{"formula": "3R-ZrCl2", "experiment": "ZrCl2 (phase not stated): formation enthalpy -120 kcal/mol (single crystal, 298.15 K)", "xc": "r²SCAN", "formation energy [eV/atom]": -1.96}